Simulation summary

Task: estimate the r2SCAN with HSE06 band edges result for the O vacancy in aluminum vanadate (C2/m) (4i site at (0.14, 0, 0.01)) (remark: further charges may be stable).
Answer: number of unpaired spins in charge state +2 0.00 and number of unpaired spins in charge state +1 1

Task: estimate the r2SCAN with HSE06 band edges result for Cl replacing O in Hf$_3$O$_3$N$_2$ (Cm) (2a site at (0.81, 0, 0.32)).
Answer: number of unpaired spins in charge state +1 0.00, number of unpaired spins in charge state 0 1 and number of unpaired spins in charge state -1 0.00

Task: estimate the r2SCAN with HSE06 band edges result for Nb replacing Zr in zirconium pyrophosphate (Pnnm) (remark: The perfect crystal gains by a distortion that a defect or a carrier set off in another calculation, so it is probably unstable at 0 K, and these numbers are for the undistorted form).
Answer: number of unpaired spins in charge state +1 0.00, number of unpaired spins in charge state 0 1 and number of unpaired spins in charge state -1 2

Q: What does r2SCAN with HSE06 band edges give for Al vacancy in CaAl4O7 (C2/c) (site 8f at 0.12 0.44 0.74)?
A: The number of unpaired spins in charge state +2 is 1, the number of unpaired spins in charge state +1 is 0.00, the number of unpaired spins in charge state 0 is 1, the number of unpaired spins in charge state -1 is 0.00, the number of unpaired spins in charge state -2 is 1 and the number of unpaired spins in charge state -3 is 0.00.

Task: estimate the r2SCAN with HSE06 band edges result for Si replacing vanadium in bismuth vanadate (Pbcn).
Answer: number of unpaired spins in charge state +2 1, number of unpaired spins in charge state +1 0.00 and number of unpaired spins in charge state -1 0.00

Q: What does r2SCAN with HSE06 band edges give for antisite N on the Ge sublattice in BeGeN$_2$ (Pna2$_1$)?
A: The number of unpaired spins in charge state +1 is 0.00, the number of unpaired spins in charge state 0 is 1, the number of unpaired spins in charge state -1 is 0.00, the number of unpaired spins in charge state -2 is 1 and the number of unpaired spins in charge state -3 is 0.00.

Task: estimate the r2SCAN with HSE06 band edges result for O replacing Sb in Ti$_2$Pd$_2$AlSb (I$\bar{4}$2d) (remark: further charges may be stable).
Answer: number of unpaired spins in charge state 0 1, number of unpaired spins in charge state -1 0.00 and number of unpaired spins in charge state -2 1

Q: What does r2SCAN with HSE06 band edges give for W replacing Sb in monoclinic Ba$_2$BiSbO$_6$ (remark: further charges may be stable)?
A: The number of unpaired spins in charge state +1 is 0.00 and the number of unpaired spins in charge state 0 is 1.

Task: estimate the r2SCAN with HSE06 band edges result for Zr vacancy in cubic BaZrO3 (Pm-3m).
Answer: number of unpaired spins in charge state +2 0.00, number of unpaired spins in charge state +1 1, number of unpaired spins in charge state 0 0.00 and number of unpaired spins in charge state -4 0.00

Task: estimate the r2SCAN with HSE06 band edges result for La replacing Ca in K2NiF4-type dicalcium silicate (remark: further charges may be stable).
Answer: number of unpaired spins in charge state +1 0.00 and number of unpaired spins in charge state 0 1

Q: What does r2SCAN+rVV10 with HSE06 band edges give for La replacing Sr in Sr$_2$ZnBiP (P2$_1$/m) (site multiplicity 2, Wyckoff letter e, coordinates 0.23 0.25 0.97)?
A: The number of unpaired spins in charge state +1 is 0.00 and the number of unpaired spins in charge state 0 is 1.

Q: What does r2SCAN with HSE06 band edges give for Sb replacing Sn in CaSnF$_6$ (Fm$\bar{3}$m)?
A: The number of unpaired spins in charge state +1 is 0.00, the number of unpaired spins in charge state 0 is 1 and the number of unpaired spins in charge state -1 is 0.00.